Compound  Symmetry  Functional  Cell volume V [Å³]  Number of atoms in the cell  Volume per atom [Å³]
tetragonal ordered Sr0.5Ca0.5NbO3  I-42m, No. 121  r2SCAN  254.8  20  12.74